formula & space group & method & remark & result \\
\hline
hexagonal InN & - & SCAN & - & unit cell volume 62.27 Å³; number of atoms in the cell 4 \\
orthorhombic Ca2Si & Pnma & r²SCAN+rVV10 & - & unit cell volume 326.9 Å³; number of atoms in the cell 12; volume per atom 27.24 Å³ \\
Mg4MnPt5 & P4/mmm & r²SCAN & - & unit cell volume (Z = 1) 153.3 Å³ \\
Mg2In3 & R-3m & r²SCAN & - & unit cell volume (hexagonal axes, 15 atoms) 357.0 Å³ \\
ilmenite-type ZnSiO3 & R-3 & HSE06 & - & unit cell volume (hexagonal axes, 30 atoms) 270.1 Å³ \\
orthorhombic HfMoO$_{5}$ & Pmn2$_{1}$, no. 31 & PBE & - & unit cell volume (14 atoms) 203.0 Å³ \\
hexagonal WSnS$_{4}$ & P-6m2, no. 187 & rVV10 & - & unit cell volume 124.6 Å³; number of atoms in the cell 6 \\
ZnHgPb2O6 & R3 & HSE06 & - & unit cell volume (hexagonal axes) 393.4 Å³; number of atoms in the cell 30 \\
monoclinic CaY$_{2}$S$_{3}$O & Cm, no. 8 & PBEsol & - & unit cell volume (14 atoms) 310.6 Å³ \\
orthorhombic Zn$_{2}$CdSe$_{2}$Te & Cmc2$_{1}$, no. 36 & LDA & - & unit cell volume (Z = 4) 606.6 Å³ \\
orthorhombic TiMoCo$_{2}$Al$_{4}$ & Pmm2, no. 25 & EAM (force field) & - & unit cell volume (8 atoms) 122.3 Å³ \\
orthorhombic Ba$_{2}$NiN$_{2}$ & Fmmm, no. 69 & PBEsol & doubtful: it relaxed to a cell whose proportions differ from the given one's by over 8% & unit cell volume 413.3 Å³; number of atoms in the cell 20 \\
tetragonal NpRu$_{2}$Ge$_{2}$ & I4/mmm, no. 139 & r²SCAN & - & unit cell volume 178.6 Å³; number of formula units Z 2 \\
cubic Nb$_{6}$RhPd & Pm-3, no. 200 & r²SCAN & - & unit cell volume 137.4 Å³; number of atoms in the cell 8; volume per atom 17.17 Å³ \\
tetragonal RbMoO(PO$_{4}$)Cl & P4/nmm, no. 129 & r²SCAN+U & - & unit cell volume 317.5 Å³; number of formula units Z 2 \\
Mn6Fe3Se10 & C222 & r²SCAN & - & unit cell volume 933.7 Å³; number of atoms in the cell 38; volume per atom 24.57 Å³ \\